DFT results

[r2SCAN+rVV10] ordered CsI₀.₅Br₃.₅ (space group I4/mmm, tetragonal): electron eff. mass (ab plane) = 0.36 m₀
[r2SCAN+rVV10] MnPS₃ (manganese thiophosphate) (space group P-31m, trigonal): formation energy = -0.67 eV atom⁻¹
[DFT (r2SCAN)] Mg(HSeO₃)₂ (magnesium hydrogen selenite) (space group P2₁/c, monoclinic): avg. on-site spring constant k of Mg = 159 N/m, avg. on-site spring constant k of H = 201 N/m, avg. on-site spring constant k of Se = 564 N/m, avg. on-site spring constant k of O = 290 N/m
[r2SCAN+rVV10] Cs₃TlCe₂Te₆ (space group C2/m, monoclinic): mean Bader basin volume V_Bader of Cs = 41.1 Å3, mean Bader basin volume V_Bader of Tl = 32.3 Å3, mean Bader basin volume V_Bader of Ce = 21.9 Å3, mean Bader basin volume V_Bader of Te = 49.9 Å3
[HSE06 with spin–orbit coupling] Ge/Ge₀.₃₄₃₇₅Si₀.₆₅₆₂₅ heterojunction, pseudomorphic on Ge(110): conduction band offset ΔE_c (positive if lower in Ge) = -0.245 eV, valence band offset ΔE_v (positive if lower in Ge0.34375Si0.65625) = 0.390 eV, theoretical energy gap of Ge = 0.716 eV, theoretical energy gap of Ge0.34375Si0.65625 = 0.861 eV
[DFT (LDA)] Mg₂Cd₂S₃Te (space group R3m, rhombohedral), V_Cd⁰ center (site 1 of 2), 32-site supercell, all Δμ = 0 relative to the elemental phases (remark: doubtful: it includes the strain energy of another functional's geometry): defect formation energy = 3.70 eV
[DFT-PBEsol] HgY (space group Pm-3m, cubic): N(E) within ~0.2 eV of E_F = 1.173 states/eV per atom, ⟨v_F⟩ = 3.191 10⁵ m/s, shear modulus (VRH average) = 28.45 GPa, Young's modulus (Voigt–Reuss–Hill average) = 75.68 GPa, stiffness matrix element C11 = 97.24 GPa, stiffness matrix element C12 = 62.61 GPa
[r2SCAN+rVV10] SrAsS3 (space group P21/c): stiffness coefficient c44 = 24.2 GPa, stiffness coefficient c55 = 21.2 GPa, stiffness coefficient c66 = 17.8 GPa, stiffness coefficient c15 = -1.9 GPa, stiffness coefficient c25 = 0.2 GPa, stiffness coefficient c35 = 1.5 GPa
[DFT (r2SCAN)] Sr₄N₂Se (space group Cmcm, orthorhombic): G = 28.1 GPa, tensile modulus = 71.9 GPa, Poisson ratio (ν) = 0.28, ρ = 4.50 g/cm3, bulk modulus = 53.7 GPa, elastic anisotropy (universal index) = 0.17
[DFT (r2SCAN)] ZnCrO₄ (zinc chromate(VI)) (space group Cmcm, orthorhombic), at a temperature of 300 K: third-order force as a percentage of the second-order force for classical thermal displacements = 14, percentage share of four-phonon interactions in the scattering of heat-conducting phonons = 8, wave-like tunneling share of κ_L in percent = 8
[DFT (r2SCAN)] EuNi2Cu3 (space group P6/mmm): europium site moment = 6.62 Bohr magnetons, nickel site moment = -0.13 Bohr magnetons
[DFT (r2SCAN)] ScInO₃ (space group P6₃/mmc, hexagonal): energy above the convex hull = 89 meV per atom, E_coh = 5.75 eV atom⁻¹, ρ = 5.39 g/cm3